Simulation summary

Within PET-OMAD-S (machine-learned potential), monoclinic Cu2HgSnS2Te2 (No. 5) is found to have an elastic-constant Debye temperature TD of 203.3 K.
Within PBEsol, Co3Ga2B2 (Cmmm) is found to have an elastic-constant Debye temperature TD of 447.9 K.
orthorhombic CaMgCu (No. 57) was studied in r²SCAN, where its elastic-constant Debye temperature TD equals 308.7 K.
Within PBEsol, monoclinic ordered ZrPtSi0.25Ge0.75 (No. 6) is found to have an elastic-constant Debye temperature TD of 374.4 K.
monoclinic Au3Cu7 (No. 12) was studied in PBEsol, where its elastic-constant Debye temperature TD equals 276.6 K.
VO2 (Fm-3m) was studied in PBEsol, where its elastic-constant Debye temperature TD equals 755.2 K. Measurements on VO2.00 (alloy) find a Debye temperature of 700 K (powder, calorimetric, from heat capacity at 150 K, semiconducting phase).
rhombohedral Cs4HgP2 (No. 166) was studied in vdW-DF-cx, where its elastic-constant Debye temperature TD equals 114.9 K.
hexagonal Ba2SrCl6 (No. 189) was studied in vdW-DF3-opt2, where its elastic-constant Debye temperature TD equals 244.2 K.
tetragonal ordered IrCoSi0.5Ge0.5 (No. 99) (1/1 superlattice) was studied in PET-OMat-S (machine-learned potential), where its elastic-constant Debye temperature TD equals 307.5 K.
orthorhombic In3PSb2 (No. 44) was studied in AM05, where its elastic-constant Debye temperature TD equals 220.5 K.
rhombohedral CoSc2O (No. 166) was studied in PBEsol, where its elastic-constant Debye temperature TD equals 481.3 K.
orthorhombic ordered CsFe2Sb0.5P1.5 (No. 38) was studied in PET-OMat-S (machine-learned potential), where its elastic-constant Debye temperature TD equals 241.8 K.
rhombohedral Ba2SrSi3O9 (No. 166) was studied in rigid-ion Morse (force field), where its elastic-constant Debye temperature TD equals 507.0 K.
monoclinic SiCO2Cl (No. 12) was studied in PBEsol, where its elastic-constant Debye temperature TD equals 110.6 K.